Formula  Symmetry  Case  Method  Remark  Result
Cl₉Cu₂Rb₃Sr  P3̄m1  -  r2SCAN+rVV10  -  E_hull 69 meV per atom; cohesive energy per atom 3.43 eV/atom; ρ_calc 3.35 g/cm^3
sulvanite-type copper tantalum telluride  -  n-type carriers  r2SCAN + SOC  The undoped crystal's own electrons and holes change the coefficient by 10 μV/K or more up to 10¹⁸ per cm³ at 900 K, and the second set's often at heavier doping and lower temperature too. Those values hang on the gap, and on giving electrons and holes the same relaxation time. r2SCAN usually makes a gap too narrow. HSE06 gives these bands a gap of 1.58 eV  Seebeck coefficient at 300 K and a carrier concentration of 1e+18 cm⁻³ -618 μV K⁻¹; Seebeck coefficient at 300 K and a carrier concentration of 1e+19 cm⁻³ -420 μV K⁻¹; Seebeck coefficient at 300 K and a carrier concentration of 1e+20 cm⁻³ -225 μV K⁻¹; Seebeck coefficient at 300 K and a carrier concentration of 1e+21 cm⁻³ -66 μV K⁻¹
MnP-type rhodium monoarsenide  -  -  r2SCAN  -  electrical resistivity due to phonon scattering at 300 K along the least resistive direction 40.69 μΩ-cm
NbRhSn  F4̄3m  -  PBEsol+DMFT  -  largest screened d-shell local moment in the paramagnetic phase 0.044 μB; largest instantaneous d-shell magnetic moment 1.740 μB
O₄PdZn₂  P4₁22  at 600 K  r2SCAN  -  a-axis phonon thermal conductivity κ_ph 8.0 W m-1 K-1; lattice contribution to the b-axis thermal conductivity 8.0 W m-1 K-1; c-axis phonon thermal conductivity k_ph 9.2 W m-1 K-1
CaCuTeF  P4/nmm  holes  r2SCAN + SOC  -  maximum PF/τ at 300 K with a Seebeck coefficient of at least 100 μV/K in magnitude 6.2 ×10¹⁰ W/(m K² s)
Mn2Pd9Sb  P4/mmm  -  r2SCAN  -  average atomic basin volume of manganese from Bader analysis 11.0 Å3; average atomic basin volume of palladium from Bader analysis 16.1 Å3; average atomic basin volume of antimony from Bader analysis 16.7 Å3
La3TiP5  P63/mcm  -  r2SCAN  -  volume-normalized absorption cross section of a small nanosphere in water (400–700 nm) 13 μm²/μm³; volume-normalized absorption cross section of a small nanosphere in water (700–1350 nm) 4.5 μm²/μm³
Ag₂GeHgTe₄  I4̄  -  r2SCAN+rVV10  -  rms vibrational amplitude of silver in the c direction at 298 K 0.189 Å; rms thermal displacement of Ag atoms normal to the c axis at 298 K 0.202 Å; rms vibrational amplitude of mercury in the c direction at 298 K 0.189 Å; rms thermal displacement of Hg atoms normal to the c axis at 298 K 0.209 Å; rms vibrational amplitude of germanium in the c direction at 298 K 0.119 Å; rms thermal displacement of Ge atoms normal to the c axis at 298 K 0.125 Å
TiF (titanium monofluoride)  R3̄m  at 3 GPa  r2SCAN+D3(BJ)  -  a 2.926 Å; length of lattice vector c 20.03 Å; ρ_calc 4.486 g/cm^3; average nearest-neighbor distance 2.081 Å; shortest F nearest-neighbour distance 2.081 Å; longest F bond length in the first coordination shell 2.081 Å
AlLaMg₁₄  Amm2  -  r2SCAN  -  unscreened Drude plasma energy 4.13 eV; minimum principal-axis bare plasma energy ħω_p,min 3.11 eV; lowest plasmon energy ħω_pl 11.14 eV; plasmonic FOM (−Re ε/Im ε) at 633 nm 1.5; solar absorptance of an opaque sample 18 %; luminous transmittance of a 10 nm thick film 21 %
Br₈K₃Na₃V  R3̄m  -  r2SCAN+U+rVV10 shifted to the HSE06 gap  -  long-wavelength index of refraction 1.66; optical dielectric constant 2.75; refractive index at 589 nm 1.68; optical birefringence (λ → ∞) 0.004; 589 nm birefringence 0.004; Abbe value 39
S₆SiTa₃  P6₃/mcm  -  r2SCAN  -  principal EFG component V_zz at the Si site 0.32 ×10²¹ V/m²; η of the EFG at Si 0.00; principal EFG component V_zz at the S site 4.99 ×10²¹ V/m²; η of the EFG at S 0.33; S quadrupolar coupling constant C_Q (absolute value) 8.37 MHz; highest zero-field quadrupole resonance frequency of the S nuclei 4.26 MHz
Mg14ZnNiO16  Pmmm  -  HSE06  -  calculated band gap 5.12 eV
Ti3Nb2Al  Cmmm  -  r2SCAN  -  magnetic moment 0.00 μB per atom
film of P3̄m1 La₂O₃(0001) on R3̄m RbErO₂(0001)  -  -  r2SCAN+rVV10  -  ideal work of separation 0.209 J/m2; smallest cross-interface atomic separation 3.31 Å; potential step due to the interface dipole 0.373 eV
SrCa2Au6  Immm  -  r2SCAN  -  unscreened plasma frequency 4.32 eV; √⟨v_F²⟩ 7.56 ×10⁵ m/s; ρλ 21.4 ×10⁻¹⁶ Ω m²; minimum plasma frequency 3.92 eV; max. plasma freq. 4.55 eV; resistivity–mean free path product along the best axis 19.6 ×10⁻¹⁶ Ω m²
As₂CsK₂MgRb  R3m  -  PBEsol  without LO-TO splitting  highest phonon wavenumber at q = 0 (without LO–TO splitting) 403 1/cm
Bi₂O₅Ti  Cmcm  -  r2SCAN  -  c-axis electron effective mass 0.29 m_0; effective mass of electrons along the crystallographic a axis 1.4 m_0; electron effective mass along [010] 2.5 m_0
AgLa₅Zn₄ (001) surface  P4/mmm  top layer Ag, then La  r2SCAN  -  E_vac − E_F 4.05 eV
Ag₄LaY₅  P4/mmm  -  r2SCAN  -  mean atomic volume 26.2 Å³/atom
O₆Se₂SrZn  P2₁/c  -  r2SCAN  -  average atomic basin volume of strontium from Bader analysis 17.0 Å3; average atomic basin volume of zinc from Bader analysis 10.3 Å3; average atomic basin volume of selenium from Bader analysis 17.7 Å3; average atomic basin volume of oxygen from Bader analysis 15.7 Å3
Mg5Ge3  I4/mcm  -  r2SCAN  -  unscreened Drude plasma energy 3.44 eV; minimum principal-axis bare plasma energy ħω_p,min 2.58 eV; lowest plasmon energy ħω_pl 14.22 eV; solar absorptance of an opaque sample 44 %; luminous transmittance of a 10 nm thick film 15 %; hyperbolic spectral bandwidth Δ(ħω) 0.00 eV
BaCaFeO₆Sr  F4̄3m  -  r2SCAN+U  -  heat of formation -2.34 eV/atom
Mo₃NbPd₈  C2/m  -  PBEsol  -  average distance from the Mo site to its 12 nearest neighbors 2.744 Å
Cl₈CsRbV₂  R3̄  -  r2SCAN+U+rVV10  -  average Cs Bader charge 0.89 e; average Rb Bader charge 0.89 e; average V Bader charge 1.73 e; average Cl Bader charge -0.66 e
Y2Ir3AuGe4  P-4m2  -  r2SCAN  -  nearest-neighbour Ir–Ge distance 2.38 Å; nearest-neighbour Au–Ge distance 2.56 Å; nearest-neighbour Y–Ir distance 3.21 Å
Sr3MgSi2O8  C2/c  -  r2SCAN, quasi-harmonic to first order  -  mean linear thermal expansion coefficient at 300 K from r2SCAN 10.4 ×10⁻⁶ K⁻¹; average linear thermal expansion coefficient from 300 to 1000 K calculated with r2SCAN 11.8 ×10⁻⁶ K⁻¹; average Grüneisen parameter at 300 K (r2SCAN) 1.40; r2SCAN thermal pressure coefficient at 300 K 3.32 MPa/K
AgPbSn2Br8  P2/m  -  r2SCAN+rVV10  -  nearest-neighbour Ag–Br distance 2.73 Å; nearest-neighbour Sn–Br distance 2.83 Å; nearest-neighbour Pb–Br distance 2.97 Å
BiY₄Zn  F4̄3m  -  r2SCAN  -  principal EFG component V_zz at the Zn site 6.14 ×10²¹ V/m²; η of the EFG at Zn 0.00; Zn quadrupolar coupling constant C_Q (absolute value) 18.1 MHz; highest zero-field quadrupole resonance frequency of the Zn nuclei 5.43 MHz; principal EFG component V_zz at the Bi site -27.2 ×10²¹ V/m²; η of the EFG at Bi 0.00
Cd₂F₇Na₂  Cmmm  -  HSE06  -  calculated band gap 0.00 eV
In₈IrLa₂  P4/mmm  -  r2SCAN  -  L* 84; a* coordinate in CIELAB color space -2; colour coordinate b* 6; chroma in the CIE L*a*b* colour space 6